Calculated properties

Boltzmann equation in r2SCAN, with B's mass set to 88.9 gives cristobalite-type BAsO4 (temperature: 300, mass of: B, mass: 88.9) a share of the lattice thermal conductivity that is tunnelling between modes at 300 K by the Boltzmann equation in r2SCAN, with one element's mass changed of 0.28 %, a share of the heat-carrying phonons' scattering that is by four-phonon collisions at 300 K by the Boltzmann equation in r2SCAN, with one element's mass changed of 9.4 %, a free path beyond which half of the heat is carried at 300 K by the Boltzmann equation in r2SCAN, with one element's mass changed of 72.7 nm, a lattice thermal conductivity along a at 300 K by the Boltzmann equation in r2SCAN, with one element's mass changed of 36.04 W/(m K), a lattice thermal conductivity along b at 300 K by the Boltzmann equation in r2SCAN, with one element's mass changed of 36.04 W/(m K) and a lattice thermal conductivity along c at 300 K by the Boltzmann equation in r2SCAN, with one element's mass changed of 30.71 W/(m K).
Boltzmann equation in r2SCAN+rVV10, with S's mass set to 44.9 predicts that ottemannite Sn2S3 [Pnma] (temperature: 300, mass of: S, mass: 44.9) has a share of the lattice thermal conductivity that is tunnelling between modes at 300 K by the Boltzmann equation in r2SCAN, with one element's mass changed of 7.69 %, a share of the heat-carrying phonons' scattering that is by four-phonon collisions at 300 K by the Boltzmann equation in r2SCAN, with one element's mass changed of 10.5 %, a free path beyond which half of the heat is carried at 300 K by the Boltzmann equation in r2SCAN, with one element's mass changed of 13.7 nm, a lattice thermal conductivity along a at 300 K by the Boltzmann equation in r2SCAN, with one element's mass changed of 0.96 W/(m K), a lattice thermal conductivity along b at 300 K by the Boltzmann equation in r2SCAN, with one element's mass changed of 4.44 W/(m K) and a lattice thermal conductivity along c at 300 K by the Boltzmann equation in r2SCAN, with one element's mass changed of 0.73 W/(m K).
Boltzmann equation in r2SCAN, with Al's mass set to 58.9 predicts that rhombohedral Sc3AlO6 [#148] (temperature: 300, mass of: Al, mass: 58.9) has a share of the lattice thermal conductivity that is tunnelling between modes at 300 K by the Boltzmann equation in r2SCAN, with one element's mass changed of 4.70 %, a share of the heat-carrying phonons' scattering that is by four-phonon collisions at 300 K by the Boltzmann equation in r2SCAN, with one element's mass changed of 2.1 %, a free path beyond which half of the heat is carried at 300 K by the Boltzmann equation in r2SCAN, with one element's mass changed of 64.7 nm, a lattice thermal conductivity along a at 300 K by the Boltzmann equation in r2SCAN, with one element's mass changed of 16.23 W/(m K), a lattice thermal conductivity along b at 300 K by the Boltzmann equation in r2SCAN, with one element's mass changed of 16.23 W/(m K) and a lattice thermal conductivity along c at 300 K by the Boltzmann equation in r2SCAN, with one element's mass changed of 14.55 W/(m K).
Boltzmann equation in r2SCAN+rVV10, with Na's mass set to 2 gives hexagonal NaSnP [#186] (temperature: 300, grain: 20, mass of: Na, mass: 2.0) a share of the lattice thermal conductivity that is tunnelling between modes at 300 K by the Boltzmann equation in r2SCAN, with one element's mass changed of 1.08 %, a share of the heat-carrying phonons' scattering that is by four-phonon collisions at 300 K by the Boltzmann equation in r2SCAN, with one element's mass changed of 13.9 %, a free path beyond which half of the heat is carried at 300 K by the Boltzmann equation in r2SCAN, with one element's mass changed of 40.0 nm, a lattice thermal conductivity along a at 300 K by the Boltzmann equation in r2SCAN, with one element's mass changed of 8.38 W/(m K), a lattice thermal conductivity along b at 300 K by the Boltzmann equation in r2SCAN, with one element's mass changed of 8.38 W/(m K) and a lattice thermal conductivity along c at 300 K by the Boltzmann equation in r2SCAN, with one element's mass changed of 2.71 W/(m K).